Ti₄BeBi₂ (space group I4/mcm) / r²SCAN+DMFT at 600 K with a fixed double counting / relative DMFT spectral weight of the magnetic ions at the poorer gap edge (taken as 0 for no gap or a gap set by a wide band) 0.00 % / electronic heat capacity coefficient by DMFT 34.44 mJ/(mol K²)
Y₄PtGa₁₂ (space group Im3̄m) / r2SCAN / phonon entropy Sph(50 K) 66 J/(mol K) / phonon entropy Sph(100 K) 223 J/(mol K) / phonon entropy Sph(200 K) 466 J/(mol K) / phonon entropy Sph(298 K) 624 J/(mol K) / phonon entropy Sph(600 K) 915 J/(mol K) / phonon entropy Sph(1000 K) 1130 J/(mol K)
Co₃MnTe₄ (space group P4̄3m) / r2SCAN / phonon entropy Sph(50 K) 51.2 J/(mol K) / phonon entropy Sph(100 K) 128.8 J/(mol K) / phonon entropy Sph(200 K) 243.2 J/(mol K) / phonon entropy Sph(298 K) 318.4 J/(mol K) / phonon entropy Sph(600 K) 454.4 J/(mol K) / phonon entropy Sph(1000 K) 556.0 J/(mol K)
MnNi₂Al₄ (space group R3̄m) / r2SCAN / E_above_hull 19 meV/atom / cohesive energy per atom 4.37 eV atom⁻¹ / DOS at the Fermi level 0.30 per eV per atom / bare linear specific-heat coefficient γb 4.90 mJ/(mol K²) / volumetric mass density 4.91 g/cm^3
Sr₂RuAlS₆ (space group Fm3̄m) / PBEsol+DMFT / Sommerfeld constant 31.73 mJ/(mol K²)
Pd₄Pt₄Bi (space group I4/mmm) / r2SCAN / E_above_hull 17 meV/atom / cohesive energy per atom 4.70 eV atom⁻¹ / DOS at the Fermi level 0.95 per eV per atom / bare linear specific-heat coefficient γb 20.25 mJ/(mol K²) / volumetric mass density 16.33 g/cm^3 / formation energy with SOC -0.070 eV atom⁻¹
alpha-GeSe (space group Pnma) / r²SCAN+rVV10, harmonic / ratio of upper to lower edge energy of the lowest-energy phonon gap with the r2SCAN meta-GGA (taken as 1 if gapless) 1.31 / vibrational zero-point energy at the r²SCAN level 25.0 meV/atom / r2SCAN phonon entropy Sph(298 K) 79.8 J/(mol K) [measured: standard entropy 79.64 J/(mol K) (298.15 K)]
P₁₂O₂₅ (space group P2₁/m) / r²SCAN+rVV10, harmonic / ratio of upper to lower edge energy of the lowest-energy phonon gap with the r2SCAN meta-GGA (taken as 1 if gapless) 1.12 / vibrational zero-point energy at the r²SCAN level 100.0 meV/atom / r2SCAN phonon entropy Sph(298 K) 540 J/(mol K)